Calculated properties

r2SCAN meta-GGA gives Cs3Rh2F9 [P63/mmc] (at 300 K) a frequency below which heat is carried in 100 nm grains (50%) of 25 cm-1 and a frequency below which heat is carried in 100 nm grains (90%) of 88 cm-1.
r2SCAN meta-GGA gives HfTi2Ni4As4 [Pm] a formation energy of -0.78 eV per atom.
HSE06 hybrid DFT predicts that Rb3Li2ScF9 [P-3m1] has a calculated band gap of 0.00 eV.
r2SCAN meta-GGA gives CoAuZn5 [P4/mmm] a mean Bader charge (Co) of -0.18 e, a mean Bader charge (Au) of -0.72 e and a mean Bader charge (Zn) of 0.18 e.
r2SCAN meta-GGA predicts that La2FeCuC [P4/mmm] has a states at the Fermi level per eV per atom of its element (La 5d) of 0.78, a states at the Fermi level per eV per atom of its element (La 4f) of 0.071, a states at the Fermi level per eV per atom of its element (Fe 3d) of 0.50, a states at the Fermi level per eV per atom of its element (Cu 3d) of 0.11 and a states at the Fermi level per eV per atom of its element (C 2p) of 0.087.
HSE06 hybrid DFT predicts that copper-site magnesium in stannite-type CZGSe has a transition level above valence band (+1/0) of 0.93 eV and a transition level below conduction band (+1/0) of 0.00 eV.
r2SCAN+U gives V4O7F5 [P1] a nearest neighbours (V–O) of 1.62 Å and a nearest neighbours (V–F) of 1.84 Å.
r2SCAN with HSE06 band edges gives the NbPt2–BAs(001) interface (remark: this method failed its lab check) an electron barrier of 1.40 eV and a hole barrier of 0.37 eV.
HSE06 hybrid DFT predicts that the (001) surface of BaCa(O2)2 [P-1] (ending in half a plane of O over CaO2, from the bulk band edges) has a surface electron affinity of 0.71 eV.
r2SCAN+rVV10 predicts that C10H10Br2N2O3 [P-1] has a bulk over shear modulus of 2.94, a longitudinal sound speed of 2.90 km/s, a transverse sound speed of 1.40 km/s, a mean sound speed of 1.57 km/s, a Debye temperature of 212 K and a minimum lattice thermal conductivity of 0.65 W/(m K).
r2SCAN meta-GGA predicts that the CsCl-type ZrPd(111) surface (terminated by Pd over Zr) has a work function of 3.76 eV.
r2SCAN meta-GGA predicts that Ti2NH [P3m1] has an interband ε2 (0.5 eV) of 43, an interband ε2 (0.75 eV) of 45, an interband ε2 (1 eV) of 39, an interband ε2 (1.25 eV) of 30, an interband ε2 (1.5 eV) of 25 and an interband ε2 (2 eV) of 21.
r2SCAN meta-GGA predicts that Zn2TaN3 [Cmc21] (at 300 K) has a lattice thermal conductivity of 23 W/(m K), an isotopically pure lattice thermal conductivity of 24 W/(m K), a lattice thermal conductivity in 100 nm grains of 11 W/(m K), a lattice thermal diffusivity of 9.1 mm²/s, an isochoric heat capacity of 2.50 MJ/(m³ K) and a heat capacity weighted anharmonic linewidth percent of frequency of 0.82.
r2SCAN meta-GGA gives the (110) surface of Ag3VO4 [Pmn21] (remark: perhaps lowered by a distortion) a surface energy of 0.35 J/m².
r2SCAN+rVV10 gives IrAsCl2 [P3m1] a calculated band gap of 2.11 eV.
r2SCAN meta-GGA gives Zr4FeAg [P4/mcc] a formation energy of -0.01 eV per atom.
HSE06 hybrid DFT predicts that Cu4Si [I4/m] (+0.75% uniaxial strain along [001]) has a lowest optical phonon at the zone centre (negative if imaginary) of 117.9 cm⁻¹.
r2SCAN meta-GGA predicts that Rb2KBiF6 [Fm-3m] has an energy above hull of 50 meV/atom, a cohesive energy of 3.79 eV/atom, a density of 4.15 g/cm³ and a formation energy with spin-orbit coupling of -2.739 eV/atom.
r2SCAN meta-GGA gives CrAu4 [I4/m] an elastic constant (C16) of -15.9 GPa.
r2SCAN meta-GGA predicts that Ti3SiN2 [P63/mmc] has a width of hyperbolic range of 0.00 eV and a mean interband ε2 from 800 to 2500 nm of 58.
r2SCAN meta-GGA predicts that aluminum-site gallium in InAl2AsSb2 [Imm2] (1 in 18) has a lattice constant a of 4.351 Å, a lattice constant b of 12.97 Å, a lattice constant c of 6.147 Å, a mean distance from the doped site to its 4 nearest neighbours of 2.611 Å and a change in volume per atom of -0.048 %.
r2SCAN+D3(BJ) gives K2CaCl4 [C2/m] a volume of 27.7 Å³ per atom.
r2SCAN+rVV10 gives R-3c NdAlO3(11-20) on Pca21 ZrO2(110) a work of separation of 2.55 J/m², a shortest distance across of 1.93 Å and an interface dipole of 1.92 eV.
r2SCAN meta-GGA gives Mg2Co2AgZn5 [P4/mbm] a net magnetic moment of 0.00 μB per atom.